DFT results

Crystal & Symmetry & Functional & Result \\
\hline
TaNb2N3 & P-3m1 & MACE-MPA-0 (machine-learned potential) & unit cell volume (Z = 1) 66.31 Å³ \\
La$_4$YSn$_3$ & I4/mcm, #140 & MACE-MPA-0 (machine-learned potential) & conventional cell volume 1003 Å³; number of atoms in the cell 32 \\
Au$_2$Ga$_2$SeTe$_3$ & C2, #5 & DFT-LDA & volume of the unit cell (16 atoms) 437.4 Å³ \\
ZnSi$_5$P$_4$ & I4/m, #87 & r2SCAN meta-GGA & unit cell volume (Z = 2) 310.4 Å³ \\
HfPdSi & Pnma, #62 & r2SCAN meta-GGA & cell volume (Z = 4) 191.9 Å³ \\
LaAcO$_2$Te & I4mm, #107 & r2SCAN meta-GGA & cell volume V (10 atoms) 235.8 Å³ \\
NiV$_2$O$_6$ & P2$_1$/c, #14 & r2SCAN meta-GGA & unit cell volume (18 atoms) 181.1 Å³ \\
Y$_3$Sc$_3$FeSb$_2$ & Amm2, #38 & r2SCAN meta-GGA & conventional cell volume 440.0 Å³; number of atoms in the cell 18 \\